[r2SCAN] Cu3AlTe4 (space group P-43m): occupied Te 5p band centre relative to EF = -2.91 eV
[r2SCAN+rVV10] lanthanum oxide La4O5 (space group P-3m1): theoretical density = 6.44 g/cm^3, formation energy with respect to competing phases = 17 meV per atom, atomisation energy per atom = 6.91 eV per atom, DOS at the Fermi level = 0.06 per eV per atom
[r2SCAN] Th2N2Te (space group I4/mmm), at 600 K: lattice thermal conductivity along the a axis within a single 100 nm grain = 5.7 W m-1 K-1, κL along b in a single 100 nm grain = 5.7 W m-1 K-1, lattice thermal conductivity along the c axis within a single 100 nm grain = 1.1 W m-1 K-1
[r2SCAN+rVV10] La6Sb2Se3S (space group C2/m): absolute value of eQV_zz/h at the sulfur nucleus = 2.21 MHz, highest pure quadrupole resonance frequency of sulfur = 1.11 MHz